{"formula": "carobbiite (potassium fluoride)", "xc": "GGA-PBE", "cell volume V (8 atoms) [Å³]": 159.4}
{"formula": "NaCdAs", "sg": "Pnma", "xc": "r²SCAN+rVV10", "conventional cell volume (Z = 4) [Å³]": 266.0, "volume per atom [Å³]": 22.17}
{"formula": "InAu3O2", "sg": "No. 51", "xc": "r²SCAN", "conventional cell volume (Z = 2) [Å³]": 231.4}
{"formula": "ZrTeSe4", "sg": "C2/m", "xc": "rVV10", "cell volume V (12 atoms) [Å³]": 329.9}
{"formula": "TaNb2WS2O6", "sg": "Cm", "xc": "rev-vdW-DF2", "unit cell volume (Z = 2) [Å³]": 347.4}
{"formula": "Tl4SiO4", "sg": "I41/a", "xc": "HSE06", "unit cell volume [Å³]": 895.7, "number of formula units Z": 4}
{"formula": "AlClBr2", "sg": "No. 1", "xc": "HSE06+D3(BJ)", "unit cell volume (8 atoms) [Å³]": 198.4}
{"formula": "pentaniobium trisilicide", "sg": "No. 140", "xc": "r²SCANh", "unit cell volume (32 atoms) [Å³]": 512.0}
{"formula": "1T-Nb2CS2", "xc": "vdW-DF-cx", "volume of the unit cell (Z = 1) [Å³]": 78.50}
{"formula": "Ga3Bi5", "sg": "No. 12", "xc": "r²SCAN+rVV10", "cell volume [Å³]": 4693, "number of atoms in the cell": 160, "volume per atom [Å³]": 29.33}
{"formula": "RuInO4", "sg": "No. 14", "xc": "r²SCAN", "conventional cell volume (Z = 2) [Å³]": 141.9}
{"formula": "IrRu3Pt2Ni2Si8", "sg": "No. 8", "xc": "r²SCAN", "cell volume [Å³]": 418.7, "number of atoms in the cell": 32}
{"formula": "Ba2HgP2", "sg": "Ibam", "xc": "r²SCAN", "cell volume (Z = 4) [Å³]": 623.6, "volume per atom [Å³]": 31.18}
{"formula": "Ca2GaSn", "sg": "No. 123", "xc": "HSE12s", "unit cell volume (Z = 1) [Å³]": 108.7, "volume per atom [Å³]": 27.19}
{"formula": "monoclinic sodium nickel oxide", "xc": "GGA-PBEsol", "unit cell volume [Å³]": 78.28, "number of formula units Z": 2}
{"formula": "Ti3Ni3GeSi2", "sg": "No. 44", "xc": "r²SCAN", "cell volume V [Å³]": 259.0, "number of atoms in the cell": 18, "volume per atom [Å³]": 14.39}
{"formula": "Ta2OsIr4Pd", "sg": "P4/mmm", "xc": "r²SCAN", "volume of the unit cell (Z = 1) [Å³]": 118.9}
{"formula": "ZrAuSb", "sg": "No. 62", "xc": "PET-OMat-S (machine-learned potential)", "unit cell volume (12 atoms) [Å³]": 263.6}
{"formula": "SrAl2SnO6", "sg": "No. 123", "xc": "GGA-PBEsol", "conventional cell volume [Å³]": 102.8, "number of atoms in the cell": 10}
{"formula": "orthorhombic iron diselenide", "xc": "GGA-PBEsol", "remark": "doubtful", "unit cell volume (6 atoms) [Å³]": 95.52}
{"formula": "CaY2GeC", "sg": "No. 123", "xc": "r²SCAN", "unit cell volume [Å³]": 113.0, "number of formula units Z": 1, "volume per atom [Å³]": 22.61}
{"formula": "NiPtAs4", "sg": "No. 14", "xc": "r²SCAN", "volume of the conventional unit cell [Å³]": 204.3, "number of formula units Z": 2}
{"formula": "scandium tantalate", "sg": "No. 115", "xc": "r²SCAN", "unit cell volume (6 atoms) [Å³]": 63.44, "volume per atom [Å³]": 10.57}
{"formula": "Zr3Rh2NiGa3", "sg": "No. 189", "xc": "r²SCAN", "unit cell volume [Å³]": 148.1, "number of atoms in the cell": 9}
{"formula": "Sr2CoMnO5", "sg": "P4/mmm", "xc": "PET-OMat-S (machine-learned potential)", "unit cell volume [Å³]": 117.4, "number of atoms in the cell": 9, "volume per atom [Å³]": 13.05}
{"formula": "Sn4Si9C", "sg": "No. 8", "xc": "HISS+SOC", "unit cell volume [Å³]": 596.7, "number of atoms in the cell": 28, "volume per atom [Å³]": 21.31}
{"formula": "Rb3ZnB5O10", "sg": "P21/c", "xc": "r²SCAN", "volume of the conventional unit cell (Z = 4) [Å³]": 1109}
{"formula": "Zr2CuSi4", "sg": "Cmcm", "xc": "r²SCAN", "unit cell volume [Å³]": 448.0, "number of atoms in the cell": 28}
{"formula": "Al2BP3", "sg": "I-4m2", "xc": "PET-OMAD-S (machine-learned potential)", "unit cell volume (Z = 2) [Å³]": 206.6}
{"formula": "Ti7VN8", "sg": "No. 225", "xc": "GGA-PBEsol", "cell volume [Å³]": 587.5, "number of formula units Z": 4}
{"formula": "W2SiO6", "sg": "Cm", "xc": "r²SCAN+rVV10", "unit cell volume [Å³]": 1267, "number of atoms in the cell": 108}
{"formula": "Na3AlO2", "sg": "No. 164", "xc": "r²SCAN", "conventional cell volume (6 atoms) [Å³]": 89.04}